Computed values

Compound; Symmetry; Theory; Result
tetragonal CoIr₂Ni₃Si₆; P4mm, tetragonal; vdW-DF2; unit-cell volume (Z = 1) 162.8 Å³
simple cubic bismuth; Pm3̄m, cubic; DFT (r2SCAN); "unit-cell volume 34.51 Å³; number of atoms in the cell 1"
monoclinic LuYBi₂; C2/m, monoclinic; r²SCAN+SOC; "unit-cell volume (8 atoms) 243.7 Å³; volume per atom 30.46 Å³"
rhombohedral Pb₅Se₄Te; R3m, rhombohedral; BEEF-vdW; "unit-cell volume (hexagonal axes) 1257 Å³; number of formula units Z 3"
tetragonal InAuSn; I4/mmm, tetragonal; MACE-MPA-0 (machine-learned potential); "unit-cell volume (Z = 4) 289.9 Å³; volume per atom 24.16 Å³"
Mg2GaSbO6; R3; DFT (r2SCAN); "unit-cell volume (hexagonal axes) 311.1 Å³; number of atoms in the cell 30; volume per atom 10.37 Å³"
B2 AuMg; -; DFT-PBEsol; "unit-cell volume 34.48 Å³; number of formula units Z 1"
Ti4Nb4W4CoCu3; P-43m; hybrid DFT (HSE06); "unit-cell volume 248.6 Å³; number of atoms in the cell 16"
Ni2Ir3Ga3; P4/mmm; DFT (r2SCAN); "unit-cell volume 104.2 Å³; number of atoms in the cell 8; volume per atom 13.02 Å³"
hexagonal ZrCo₃B₂; P6/mmm, hexagonal; hybrid DFT (HSE06); "unit-cell volume 59.94 Å³; number of formula units Z 1"
NbCo2Sn; Fm-3m; DFT (r2SCAN); unit-cell volume (16 atoms) 233.8 Å³
orthorhombic Ag₃Zn₃Sn₂; Pmm2, orthorhombic; DFT-PBE; "unit-cell volume (Z = 1) 156.0 Å³; volume per atom 19.50 Å³"